Calculations on barium yttrium oxide (BaY2O3) (space group C2/m) with SevenNet-0 (machine-learned potential) yield a unit-cell volume (12 atoms) of 198.6 Å³.
With GGA-PBEsol, we obtain for Ag2In (space group Cmcm) a unit-cell volume of 219.7 Å³ and a number of atoms in the cell of 12.
With HISS, we obtain for intermetallic Ag6Zn (space group C2/m) a unit-cell volume (14 atoms) of 241.8 Å³.
With r²SCAN, we obtain for CsLa4As2Te3 (space group R-3m) a unit-cell volume (hexagonal axes, Z = 3) of 1068 Å³.